DFT results

Task: estimate the r2SCAN meta-GGA result for the lanthanum ruthenium germanide LaRuGe (No. 129).
Answer: unit cell volume 133.2 Å³ and number of atoms in the cell 6

Task: estimate the r2SCAN meta-GGA result for the cerium aluminum carbide CeAl4C4 (No. 87).
Answer: unit cell volume 221.8 Å³ and number of atoms in the cell 18

Q: What does r2SCAN meta-GGA give for the lutetium zirconium manganese boride LuZrMnB6 (No. 55)?
A: The unit cell volume (Z = 4) is 343.1 Å³.

Q: What does r2SCAN meta-GGA give for Cu3AsS4 (No. 31)?
A: The unit cell volume (16 atoms) is 289.4 Å³ and the volume per atom is 18.09 Å³.

Task: estimate the SevenNet-0 (machine-learned potential) result for the Cu-Pb compound CuPb5 (No. 123).
Answer: unit cell volume 170.6 Å³, number of formula units Z 1 and volume per atom 28.44 Å³

Task: estimate the PET-OMAD-S (machine-learned potential) result for the Y-Ga compound YGa2 (No. 191).
Answer: unit cell volume (Z = 1) 60.53 Å³

Task: estimate the DFT-LDA result for the cesium sodium arsenide CsNa2As (No. 225).
Answer: unit cell volume 428.3 Å³ and number of formula units Z 4

Task: estimate the SevenNet-l3i5 (machine-learned potential) result for the magnesium mercury selenide MgHgSe2 (No. 156).
Answer: unit cell volume (8 atoms) 232.0 Å³

Task: estimate the DFT (PBEsol) result for CdSiAs2 (Amm2).
Answer: unit cell volume (Z = 8) 782.2 Å³

Task: estimate the DFT (PBEsol) result for Be3ZnS2Te2 (P3m1).
Answer: unit cell volume (Z = 1) 155.4 Å³

Q: What does SevenNet-l3i5 (machine-learned potential) give for ZrMnCo3Cu (R3m)?
A: The unit cell volume (hexagonal axes) is 233.6 Å³ and the number of atoms in the cell is 18.

Task: estimate the DFT (PBEsol) result for CuIn3Sb2Te2 (No. 115).
Answer: unit cell volume 256.7 Å³, number of atoms in the cell 8 and volume per atom 32.08 Å³

Task: estimate the r²SCAN+rVV10 result for RaTeI (No. 12).
Answer: unit cell volume (48 atoms) 1992 Å³ and volume per atom 41.51 Å³

Q: What does DFT (PBE) give for the lanthanum aluminum arsenide La2AlAs3 (No. 187)?
A: The unit cell volume (Z = 1) is 160.2 Å³ and the volume per atom is 26.70 Å³.

Task: estimate the r2SCAN meta-GGA result for Sn2GeSi5 (No. 156).
Answer: unit cell volume 191.0 Å³, number of formula units Z 1 and volume per atom 23.88 Å³

Task: estimate the r2SCAN meta-GGA result for the cadmium zinc selenide CdZn2Se3 (No. 156).
Answer: unit cell volume (6 atoms) 148.2 Å³